Computed values

crystal & space group & system & theory & remark & result & expt. \\
\hline
ordered MgTe0.75S0.25 & Pmm2 & - & hybrid DFT (HSE06) & - & calculated band gap 2.66 eV & - \\
Ru3ReY2 & P63/mmc & - & linear response in PBEsol & - & electron-phonon coupling λ 0.85 & - \\
rock-salt CaSe & - & +2.25% uniaxial strain along [001], other dimensions held & DFT (PBEsol) & - & mean distance to the nearest neighbour 2.934 Å; shortest distance from Ca to its first shell of neighbours 2.934 Å; longest distance from Ca to its first shell of neighbours 3.000 Å & - \\
NbTa2TiO8 & Cmmm & - & MACE-MPA-0 (machine-learned potential) & - & shear modulus (Hill average) 82.29 GPa; Young's modulus (Hill average) 220.9 GPa; Poisson's ratio (Hill average) 0.342; longitudinal speed of sound in a polycrystal 6.803 km/s; transverse speed of sound in a polycrystal 3.331 km/s; elastic Debye temperature 489.7 K & - \\
HgTlLiSe2 & I-4m2 & - & r²SCAN+rVV10 & - & density 7.61 g/cm³; energy above competing phases 32 meV/atom; cohesive energy 2.66 eV/atom & - \\
NbAsP & C2/m & - & DFT-LDA & - & density of states within about 0.4 eV of the Fermi level 0.173 states/eV per atom & - \\
SnAuPd & I4/mmm & - & PET-OMAD-S (machine-learned potential) & - & elastic constant C44 25.41 GPa; Poisson's ratio (Hill average) 0.383; longitudinal speed of sound in a polycrystal 3.539 km/s; transverse speed of sound in a polycrystal 1.540 km/s; elastic Debye temperature 196.0 K & - \\
ScYS3 & Pnma & - & DFT (r2SCAN) & - & density 3.59 g/cm³; energy above competing phases 11 meV/atom; cohesive energy 5.70 eV/atom & ScYS3 (orthorhombic, Pna21): density = 3.63 g/cm³ (single crystal, X-ray density) \\
cubic BP & - & at 4 GPa & DFT (PBEsol) & - & mean lattice thermal conductivity at 300 K 575.8 W/(m K); mean lattice thermal conductivity at 300 K with a single isotope of each element 652.4 W/(m K) & BP (cubic, F-43m) at ambient pressure: thermal conductivity = 500 W/(m K) (298 K) \\
antifluorite Na2Se & - & -0.5% biaxial strain in the (111) plane & RPBE & - & calculated smallest direct gap 2.134 eV & - \\
PtS & P42/mmc & - & DFT (PBEsol) & - & elastic constant C44 28.45 GPa; Poisson's ratio (Hill average) 0.395; longitudinal speed of sound in a polycrystal 4.345 km/s; transverse speed of sound in a polycrystal 1.812 km/s; elastic Debye temperature 231.6 K & - \\
Pt3Tl2S4 & P2/m & - & r²SCAN+rVV10 & - & formation energy -0.47 eV/atom & - \\
MnTeO3 & R-3 & - & r²SCAN+U & - & density 4.71 g/cm³; energy above competing phases 28 meV/atom & - \\
AgCu2PSe4 & Pmn21 & - & hybrid DFT (HSE06) & - & calculated band gap 1.31 eV & - \\
Nb2Si2CN & P4mm & - & DFT (PBEsol) & - & density of states within about 0.2 eV of the Fermi level 0.328 states/eV per atom; shear modulus (Hill average) 134.8 GPa; Young's modulus (Hill average) 340.6 GPa; elastic constant C11 410.6 GPa; elastic constant C12 171.9 GPa; elastic constant C13 165.7 GPa & - \\
ordered Ta0.5Nb0.5P & P-6m2 & - & DFT (r2SCAN) & without LO-TO splitting & highest zone-center phonon 398 cm-1 & - \\